{"formula": "Hf₃GeC₂", "sg": "P6₃/mmc", "case": "ion: Cu, by: interstitial, directions: 1", "xc": "a learned potential (on structures that it relaxed and DFT didn't)", "migration barrier for interstitial Cu, by a learned potential [eV]": 0.86}